{"compound": "Bi2O2(TeO3)", "space_group": "P2_1", "experiment": "Bi2O2(TeO3) (smirnite, Aem2): density 7.78 g/cm³ (specific gravity)", "method": "r²SCAN+D3", "density [g/cm3]": 8.29, "decomposition energy ΔEd (compound minus competing phases) [meV per atom]": 28}
{"compound": "ThH2Br2", "space_group": "R-3m", "method": "optB86b-vdW", "density [g/cm3]": 6.72, "decomposition energy ΔEd (compound minus competing phases) [meV per atom]": -54}
{"compound": "CuMoI4", "space_group": "Pmc21", "method": "HSE06+D3", "density [g/cm3]": 5.90}
{"compound": "Na4SrAs2", "space_group": "R-3m", "method": "r²SCAN+rVV10", "density [g/cm3]": 3.12, "cohesive energy (E_coh) [eV atom⁻¹]": 2.53}
{"compound": "Zn2SnGeN4", "space_group": "P-42m", "method": "r2SCAN", "density [g/cm3]": 6.37, "decomposition energy ΔEd (compound minus competing phases) [meV per atom]": 38, "cohesive energy (E_coh) [eV atom⁻¹]": 3.83}
{"compound": "WSe2", "space_group": "Pnma", "experiment": "WSe2 (P63/mmc): density 9.2 g/cm³, cohesive energy 5.13 eV per atom (heats of formation)", "method": "PBE", "density [g/cm3]": 7.56, "decomposition energy ΔEd (compound minus competing phases) [meV per atom]": 92, "cohesive energy (E_coh) [eV atom⁻¹]": 5.02, "Fermi-level density of states [per eV per atom]": 0.15}
{"compound": "BiI3-type VBr3", "experiment": "density 4.41 g/cm³ (X-ray density), cohesive energy 3.36 eV per atom (heats of formation)", "method": "r²SCAN+rVV10", "density [g/cm3]": 4.42, "decomposition energy ΔEd (compound minus competing phases) [meV per atom]": -49, "cohesive energy (E_coh) [eV atom⁻¹]": 3.51}
{"compound": "K3(B2H7)(B12H12)", "space_group": "P1", "system": "no spin", "method": "r2SCAN", "density [g/cm3]": 1.24, "cohesive energy (E_coh) [eV atom⁻¹]": 4.07}
{"compound": "CaCo2SiO6", "space_group": "Pm", "method": "r²SCAN+U", "density [g/cm3]": 5.10, "decomposition energy ΔEd (compound minus competing phases) [meV per atom]": 231}
{"compound": "LuNi", "space_group": "Pnma", "method": "r2SCAN", "density [g/cm3]": 10.53, "decomposition energy ΔEd (compound minus competing phases) [meV per atom]": -48, "cohesive energy (E_coh) [eV atom⁻¹]": 4.94, "Fermi-level density of states [per eV per atom]": 0.58}
{"compound": "GeSi2O6", "space_group": "C2", "method": "r2SCAN", "density [g/cm3]": 3.22, "decomposition energy ΔEd (compound minus competing phases) [meV per atom]": 34, "cohesive energy (E_coh) [eV atom⁻¹]": 5.92}
{"compound": "LiBSe2", "space_group": "I-42d", "method": "r2SCAN", "density [g/cm3]": 4.10, "decomposition energy ΔEd (compound minus competing phases) [meV per atom]": -13, "cohesive energy (E_coh) [eV atom⁻¹]": 3.87}
{"compound": "NaBi2InO6", "space_group": "R3", "method": "r2SCAN", "density [g/cm3]": 7.83, "decomposition energy ΔEd (compound minus competing phases) [meV per atom]": 45, "cohesive energy (E_coh) [eV atom⁻¹]": 3.89}
{"compound": "Na2MgTiS4", "space_group": "I-4", "method": "r²SCAN+rVV10", "density [g/cm3]": 2.08, "decomposition energy ΔEd (compound minus competing phases) [meV per atom]": 93, "cohesive energy (E_coh) [eV atom⁻¹]": 4.13}
{"compound": "Zr3Ti2Ga3", "space_group": "P6_3/mcm", "method": "r2SCAN", "density [g/cm3]": 6.43, "decomposition energy ΔEd (compound minus competing phases) [meV per atom]": -8, "cohesive energy (E_coh) [eV atom⁻¹]": 4.96, "Fermi-level density of states [per eV per atom]": 0.62}
{"compound": "La4S2O4(SO4)", "space_group": "C222", "method": "r²SCAN+D4", "density [g/cm3]": 5.19, "decomposition energy ΔEd (compound minus competing phases) [meV per atom]": 77}
{"compound": "Cr4O11", "space_group": "P1", "method": "r2SCAN", "density [g/cm3]": 2.68, "cohesive energy (E_coh) [eV atom⁻¹]": 4.74}
{"compound": "Ca2Hf3Ta2O13", "space_group": "P-1", "method": "r2SCAN", "density [g/cm3]": 7.75, "decomposition energy ΔEd (compound minus competing phases) [meV per atom]": 70, "cohesive energy (E_coh) [eV atom⁻¹]": 7.28}
{"compound": "MoRhGe", "space_group": "P-62m", "method": "r2SCAN", "density [g/cm3]": 10.11, "cohesive energy (E_coh) [eV atom⁻¹]": 5.20, "Fermi-level density of states [per eV per atom]": 0.158}
{"compound": "SrHF", "space_group": "P-62m", "method": "r2SCAN", "density [g/cm3]": 3.96, "decomposition energy ΔEd (compound minus competing phases) [meV per atom]": 25, "cohesive energy (E_coh) [eV atom⁻¹]": 4.10}
{"compound": "CsAg3S2", "space_group": "C2/m", "method": "r²SCAN+rVV10", "density [g/cm3]": 6.08, "decomposition energy ΔEd (compound minus competing phases) [meV per atom]": -16, "cohesive energy (E_coh) [eV atom⁻¹]": 3.25}
{"compound": "YRh4Cd", "space_group": "F-43m", "method": "r2SCAN", "density [g/cm3]": 10.04, "decomposition energy ΔEd (compound minus competing phases) [meV per atom]": -7, "cohesive energy (E_coh) [eV atom⁻¹]": 4.95, "Fermi-level density of states [per eV per atom]": 0.76}
{"compound": "TmCuW2O8", "space_group": "P-1", "method": "r2SCAN", "density [g/cm3]": 8.03, "decomposition energy ΔEd (compound minus competing phases) [meV per atom]": 16}
{"compound": "Ba2Si", "space_group": "Pnma", "method": "PBE", "density [g/cm3]": 4.35, "decomposition energy ΔEd (compound minus competing phases) [meV per atom]": -20, "cohesive energy (E_coh) [eV atom⁻¹]": 3.11, "Fermi-level density of states [per eV per atom]": 0.021}